tetragonal magnesium hydride; rVV10; volume of the conventional unit cell 60.90 Å³; number of atoms in the cell 6; volume per atom 10.15 Å³
As2MnMo (P21/m); r²SCAN; unit cell volume (8 atoms) 132.8 Å³
As2CrMn (P-3m1); GGA-PBE; unit cell volume (Z = 1) 64.00 Å³
CaNb2O4 (Pbcm); r²SCAN; conventional cell volume (28 atoms) 351.7 Å³
Au7Pt2 (P-31m); EAM (force field); volume of the conventional unit cell (9 atoms) 148.9 Å³
Al4BaSe7 (Pc); GGA-PBEsol; cell volume V 621.1 Å³; number of formula units Z 2; volume per atom 25.88 Å³
As4Be2GeSi (Ama2); HSE; conventional cell volume 615.8 Å³; number of formula units Z 4
As2Ga2Na2O (P-6m2); r²SCAN; volume of the unit cell 138.0 Å³; number of atoms in the cell 7
Ga2HgI2 (R-3m); r²SCAN+rVV10; volume of the unit cell (hexagonal axes) 480.0 Å³; number of atoms in the cell 15
CoPSe (cobalt phosphoselenide) (Pbca); HSEsol; unit cell volume 339.0 Å³; number of atoms in the cell 24; volume per atom 14.12 Å³
ScGaN2 (P3m1); r²SCAN; unit cell volume (4 atoms) 51.88 Å³
MgY7 (Fm-3m); r²SCAN; cell volume (32 atoms) 1026 Å³